Calculated properties

At the PBEsol level, a neutral V_Zn center in double perovskite Ba2ZnWO6 (pure-element reservoirs, 40-atom supercell) shows a formation energy of 6.0 eV. At the PBEsol level, a neutral Li_i center in trigonal ordered Ga0.5Al0.5N (space group P3m1) (pure-element reservoirs, 36-atom supercell) (remark: doubtful: it includes the strain energy of another functional's geometry) shows a formation energy of 3.0 eV. According to PBE, a neutral Sc-on-Ta antisite (site 2 of 2) in LuScTa2O8 (space group P2) (24-atom cell, from the pure elements) (remark: doubtful: it includes the strain energy of another functional's geometry) has a formation energy of 4.4 eV. At the r²SCAN level, a neutral V_In center in Hf2InC MAX phase (pure-element reservoirs, 32-atom supercell) shows a formation energy of 3.1 eV. At the r²SCAN level, a neutral Sn-on-Ge antisite in Sn2GeSi (space group P-4m2) (under +0.5% of biaxial strain in the (001) plane, 32-atom cell, from the pure elements) (remark: doubtful: it includes the strain energy of another functional's geometry) shows a formation energy of 0.2 eV. At the MACE-MPA-0 (machine-learned potential) level, a neutral Co_Sc center (4-fold site) in cubic ScCoTe (space group P-43m) (pure-element reservoirs, 24-atom supercell) shows a formation energy of 2.7 eV. According to r²SCAN, a neutral Al_Cu center in fluorite-type Al2Cu (24-atom simulation cell, Al-rich chemical potentials) has a formation energy of 0.7 eV. According to PBE, a neutral V_O center in double perovskite Ba2NiMoO6 (pure-element reservoirs, 30-atom supercell) has a formation energy of 3.5 eV.